DFT results

orthorhombic Sc2PtSi2 (Immm) was studied in r2SCAN, where its electric field gradient Vzz at Sc equals -0.42 ×10²¹ V/m², its electric field gradient asymmetry η at the scandium nucleus equals 0.95, its Sc quadrupolar coupling constant CQ (absolute value) equals 2.21 MHz, its highest nuclear quadrupole resonance frequency of scandium equals 0.429 MHz and its electric field gradient Vzz at Si equals 2.45 ×10²¹ V/m². monoclinic AgHg2InSe4 (Cm) was studied in r2SCAN+rVV10, where its electric field gradient Vzz at Ag equals 6.98 ×10²¹ V/m², its electric field gradient asymmetry η at the silver nucleus equals 0.19, its electric field gradient Vzz at In equals -8.77 ×10²¹ V/m², its electric field gradient asymmetry η at the indium nucleus equals 0.17, its In quadrupolar coupling constant CQ (absolute value) equals 164 MHz and its highest nuclear quadrupole resonance frequency of indium equals 27.2 MHz. trigonal FeRh2 (P-3m1) was studied in r2SCAN, where its electric field gradient Vzz at Fe equals -2.52 ×10²¹ V/m², its electric field gradient asymmetry η at the iron nucleus equals 0.00, its electric field gradient Vzz at Rh equals -3.08 ×10²¹ V/m² and its electric field gradient asymmetry η at the rhodium nucleus equals 0.00. Within r2SCAN, monoclinic AgIrS2 (P2/c) is found to have an electric field gradient Vzz at Ag of -19.9 ×10²¹ V/m², an electric field gradient asymmetry η at the silver nucleus of 0.12, an electric field gradient Vzz at S of 1.06 ×10²¹ V/m², an electric field gradient asymmetry η at the sulfur nucleus of 0.75, a S quadrupolar coupling constant CQ (absolute value) of 1.79 MHz and a highest nuclear quadrupole resonance frequency of sulfur of 0.975 MHz. NdZnSbO (P4/nmm) was studied in r2SCAN, where its electric field gradient Vzz at Zn equals -1.03 ×10²¹ V/m², its electric field gradient asymmetry η at the zinc nucleus equals 0.00, its Zn quadrupolar coupling constant CQ (absolute value) equals 3.04 MHz, its highest nuclear quadrupole resonance frequency of zinc equals 0.912 MHz, its electric field gradient Vzz at Sb equals 4.14 ×10²¹ V/m² and its electric field gradient asymmetry η at the antimony nucleus equals 0.00. Within r2SCAN, tetragonal FeAgZn (P4/nmm) is found to have an electric field gradient Vzz at Fe of 5.30 ×10²¹ V/m², an electric field gradient asymmetry η at the iron nucleus of 0.00, an electric field gradient Vzz at Ag of -1.06 ×10²¹ V/m², an electric field gradient asymmetry η at the silver nucleus of 0.00, an electric field gradient Vzz at Zn of -0.76 ×10²¹ V/m² and an electric field gradient asymmetry η at the zinc nucleus of 0.00. Within r2SCAN, orthorhombic CaAgSi2 (Pnma) is found to have an electric field gradient Vzz at Ca of -0.51 ×10²¹ V/m², an electric field gradient asymmetry η at the calcium nucleus of 0.19, a Ca quadrupolar coupling constant CQ (absolute value) of 0.500 MHz, a highest nuclear quadrupole resonance frequency of calcium of 0.107 MHz, an electric field gradient Vzz at Ag of 4.02 ×10²¹ V/m² and an electric field gradient asymmetry η at the silver nucleus of 0.91. hexagonal LaPtCu4 (P-6m2) was studied in r2SCAN, where its electric field gradient Vzz at La equals 15.1 ×10²¹ V/m², its electric field gradient asymmetry η at the lanthanum nucleus equals 0.00, its La quadrupolar coupling constant CQ (absolute value) equals 75.4 MHz and its highest nuclear quadrupole resonance frequency of lanthanum equals 16.2 MHz.